Calculated properties

Sc2InTe in R3m by MACE-MPA-0 (machine-learned potential) → cell volume (hexagonal axes, Z = 3) 305.2 Å³
TaLiP3O10H in C2, no. 5 by PBEsol → cell volume (Z = 2) 446.4 Å³, volume per atom 13.95 Å³